* orthorhombic Hf3SnO8 (Cmmm): r2SCAN meta-GGA volume of the conventional unit cell 259.5 Å³, number of formula units Z 2